MACE-MPA-0 (machine-learned potential) run on HfTi₃Se₈ (space group Cmmm, no. 65) finished: conventional cell volume = 507.9 Å³, number of formula units Z = 2, volume per atom = 21.16 Å³
hybrid DFT (HSE06) run on TlAlO2 (space group Ima2) finished: conventional cell volume (16 atoms) = 241.2 Å³
r²SCAN+rVV10 run on Zr₂SiAsTe₂ (space group Pccm, no. 49) finished: conventional cell volume = 279.5 Å³, number of formula units Z = 2
r²SCAN+rVV10 run on NaPdBr4 (space group P21/c) finished: cell volume V (12 atoms) = 319.7 Å³
r²SCAN+rVV10 run on Na₂Mg₃C₆Cl₈ (space group P3̄m1, no. 164) finished: unit cell volume = 1065 Å³, number of formula units Z = 3
DFT (r2SCAN) run on ZrPt4Hg3Au (space group Fmm2) finished: volume of the unit cell (Z = 4) = 650.4 Å³
MACE-MPA-0 (machine-learned potential) run on HfIrGe (space group P-6m2) finished: cell volume V = 50.15 Å³, number of atoms in the cell = 3, volume per atom = 16.72 Å³
DFT (r2SCAN) run on Ba₂IrAuC (space group P4/mmm, no. 123) finished: unit cell volume = 131.3 Å³, number of atoms in the cell = 5